r2SCAN+rVV10 predicts that NaNbN2 [R-3m] has a volume of the unit cell (hexagonal axes) of 141.6 Å³, a number of formula units Z of 3 and a volume per atom of 11.80 Å³.
GGA-PBE predicts that NbCrCN [P3m1] has a volume of the unit cell (Z = 1) of 39.59 Å³ and a volume per atom of 9.896 Å³.
r²SCAN gives HfCr6Be6 [Immm] a unit cell volume (Z = 2) of 301.6 Å³ and a volume per atom of 11.60 Å³.
r²SCAN gives DyCu7Al5 [Imm2] a unit cell volume of 369.5 Å³, a number of formula units Z of 2 and a volume per atom of 14.21 Å³.
r²SCAN gives Y2Ni2GaAl [Pm] a cell volume of 321.1 Å³ and a number of formula units Z of 3.
r²SCAN gives Cs4Ga4TeSe7 [P1] a conventional cell volume of 575.7 Å³ and a number of formula units Z of 1.
r²SCAN predicts that Pd2Au [C2/c] has a conventional cell volume (12 atoms) of 190.1 Å³.
HSE predicts that Cu2HgSnTeSe3 [Cm] has a cell volume (16 atoms) of 420.0 Å³.
GFN1-xTB (tight binding) predicts that Ga4As3Bi [Pmm2] has a cell volume V of 217.4 Å³, a number of formula units Z of 1 and a volume per atom of 27.17 Å³.
GGA-PBEsol predicts that Ta2Ag3Pd [Pm] has a cell volume V of 97.97 Å³ and a number of formula units Z of 1.
r2SCAN+rVV10 gives K2Li4BiSb [Pmm2] a volume of the unit cell (Z = 1) of 221.8 Å³.
r²SCAN gives Nb4AlC3 MAX phase a volume of the unit cell of 207.7 Å³, a number of formula units Z of 2 and a volume per atom of 12.98 Å³.
SevenNet-l3i5 (machine-learned potential) predicts that CdZrIrNi [F-43m] has a unit cell volume of 269.7 Å³ and a number of atoms in the cell of 16.
SCAN gives KSrHgSb [P-43m] a volume of the unit cell of 537.9 Å³, a number of formula units Z of 4 and a volume per atom of 33.62 Å³.
r²SCAN predicts that RaMoN3 [C2/m] has a unit cell volume (20 atoms) of 349.2 Å³.
MACE-MPA-0 (machine-learned potential) predicts that Sc6RuTe2 [P-62m] has a unit cell volume of 201.9 Å³, a number of formula units Z of 1 and a volume per atom of 22.43 Å³.
r²SCAN gives MgAg2SnSe4 [I-4] a cell volume V of 437.6 Å³ and a number of formula units Z of 2.
r²SCAN predicts that NiZnGa [Amm2] has a cell volume V of 177.0 Å³ and a number of atoms in the cell of 12.
GGA-PBE gives KLaH3 [P4/nmm] a unit-cell volume of 168.0 Å³ and a number of atoms in the cell of 10.
r²SCAN gives CaNi3Si2 [P6/mmm] a unit cell volume (Z = 1) of 82.90 Å³ and a volume per atom of 13.82 Å³.
GGA-PBE predicts that fcc rhodium has a unit cell volume of 56.58 Å³ and a number of atoms in the cell of 4.
rev-vdW-DF2 predicts that ZrAuAl [F-43m] has a cell volume V of 249.9 Å³ and a number of atoms in the cell of 12.
r2SCAN+D3(BJ) gives WTiMoS6 [P3m1] a volume of the conventional unit cell of 163.5 Å³, a number of atoms in the cell of 9 and a volume per atom of 18.17 Å³.
r²SCAN gives MgAgAs-type ErNiSb a unit-cell volume of 246.2 Å³, a number of formula units Z of 4 and a volume per atom of 20.52 Å³.
r²SCAN gives CsKLi12S7 [P-6] a volume of the conventional unit cell (21 atoms) of 357.0 Å³.
RPBE predicts that cubic barium titanate has a conventional cell volume (5 atoms) of 66.76 Å³.
r2SCAN+rVV10 gives CO2 (carbon dioxide) [P4_2/mnm] a volume of the conventional unit cell of 78.54 Å³ and a number of formula units Z of 2.
r²SCAN gives CsKPdSi2 [P-6m2] a unit cell volume (Z = 1) of 205.4 Å³.
B3LYP gives OsO4 (osmium tetroxide) [C2/c] (remark: it relaxed far from the starting structure) a unit cell volume of 530.4 Å³ and a number of formula units Z of 4.
r²SCAN predicts that Ca2Au7Al12 [P-3] has a cell volume V of 386.4 Å³ and a number of atoms in the cell of 21.
GGA-PBEsol gives Cr3HfCN3 [P4/mmm] a unit cell volume (8 atoms) of 77.02 Å³.
r²SCAN gives NaCl-type hafnium carbide a volume of the unit cell (8 atoms) of 99.94 Å³.